Calculated properties

Co2NiS4 (space group #227) was studied in DFT (r2SCAN), where its net moment per formula unit equals 0.00 μB. Within DFT (PBEsol), NiPt (space group #166) is found to have a net moment per formula unit of 0.98 μB. OScSr (space group #10) was studied in DFT (PBEsol) (remark: the magnetic order is undecided), where its net magnetic moment equals 0.07 μB/formula unit. Ni3Y12Zn4 (space group #146) was studied in r2SCAN+rVV10, where its magnetic moment equals 0.00 μB/formula unit. CrSe8V3 (space group #166) was studied in rVV10, where its total spin moment equals 1.45 μB per formula unit. O4PtZn2 (space group #8) was studied in BEEF-vdW, where its net moment equals 0.00 μB/formula unit. C13H7Cl2N2O2 (space group #2) was studied in r2SCAN+rVV10, where its net moment equals 0.00 μB per formula unit. BiScSe3 (space group #194) was studied in r2SCAN+rVV10, where its magnetic moment per formula unit equals 0.00 μB. Cu2F8K (space group #97) was studied in DFT (r2SCAN), where its net moment per formula unit equals 1.00 μB. Within DFT (r2SCAN), Al8Mo11N24Re (space group #38) is found to have a total magnetic moment of 0.00 μB per formula unit. Within r2SCAN+U, LiMnNi2O4 (space group #13) is found to have a net magnetic moment of 0.00 μB/formula unit. Cl7Hg2Nb (space group #9) was studied in DFT (r2SCAN), where its magnetic moment per formula unit equals 0.00 μB.